Simulation summary

Cs2LiAsO4 in Cmc21 by r²SCAN -> cell volume V (Z = 4) 601.3 Å³
tetragonal MnAu₂ in I4/mmm, No. 139 by MACE-MPA-0 (machine-learned potential) -> unit cell volume (6 atoms) 103.5 Å³
cubic Pb₂SiGeO₆ in Fm-3m, No. 225 by MS2 -> cell volume V 428.3 Å³, number of formula units Z 4
hexagonal Rh₃Co in P6₃/mmc, No. 194 by GGA-PBEsol -> cell volume 103.4 Å³, number of formula units Z 2
L12 FePd₃ by EAM (force field) -> unit cell volume (4 atoms) 56.13 Å³
Cs2PtC2 in P-3m1 by GGA-PBEsol -> unit cell volume 141.0 Å³, number of formula units Z 1
tetragonal RbCuMnTe₂ in I-4m2, No. 119 by HSE -> volume of the unit cell 300.4 Å³, number of atoms in the cell 10
ScAl3N4 in Amm2 by MACE-MPA-0 (machine-learned potential) -> unit-cell volume (16 atoms) 186.1 Å³
orthorhombic Na₂AlI₃ in Immm, No. 71 by WC -> cell volume (12 atoms) 403.4 Å³
PtZn in Pmmn by SCAN+rVV10 -> unit cell volume (4 atoms) 56.07 Å³
monoclinic GaAl₅P₄Sb₂ in Cm, No. 8 by optPBE-vdW -> conventional cell volume 574.9 Å³, number of atoms in the cell 24
monoclinic Li₂H₄TeO₆ in C2/m, No. 12 by r2SCAN+D4 -> unit cell volume 215.3 Å³, number of formula units Z 2, volume per atom 8.280 Å³
ReNi5 in P-62m by LDA -> volume of the unit cell 64.08 Å³, number of atoms in the cell 6, volume per atom 10.68 Å³
Sc3In3Ga2N8 in P2/m by r²SCAN -> volume of the unit cell 182.2 Å³, number of formula units Z 1
monoclinic Hf₅N₄Se₄ in P2/m, No. 10 by r2SCAN+rVV10 -> cell volume V 222.6 Å³, number of atoms in the cell 13, volume per atom 17.12 Å³
rhombohedral TaNbMo₁₂ in R-3, No. 148 by GGA-PBEsol -> volume of the conventional unit cell (hexagonal axes) 655.3 Å³, number of formula units Z 3, volume per atom 15.60 Å³
monoclinic Ba₃NiAs₂Cl₄ in P2₁/m, No. 11 by r2SCAN+rVV10 -> conventional cell volume (20 atoms) 650.8 Å³
monoclinic LiN₃ (lithium azide) in C2/m, No. 12 by r²SCAN -> volume of the unit cell (8 atoms) 85.55 Å³, volume per atom 10.69 Å³
orthorhombic Ta₃Ir₄Cu in Pmmm, No. 47 by HISS -> volume of the unit cell 119.9 Å³, number of atoms in the cell 8, volume per atom 14.98 Å³
rhombohedral TaNb₃C₃ in R3m, No. 160 by r²SCAN -> volume of the conventional unit cell (hexagonal axes) 261.3 Å³, number of formula units Z 3, volume per atom 12.44 Å³
tetragonal Na₂CdSiSe₄ in I-42m, No. 121 by MACE-MPA-0 (machine-learned potential) -> unit cell volume 399.8 Å³, number of formula units Z 2
cubic NaPtTl in F-43m, No. 216 by r²SCAN -> unit cell volume (12 atoms) 282.8 Å³
antifluorite sodium oxide by PBE0 -> volume of the conventional unit cell 166.8 Å³, number of formula units Z 4, volume per atom 13.90 Å³
tetragonal Cs₅AgI₄ in I4/mmm, No. 139 by r²SCAN -> unit cell volume 1170 Å³, number of formula units Z 2, volume per atom 58.48 Å³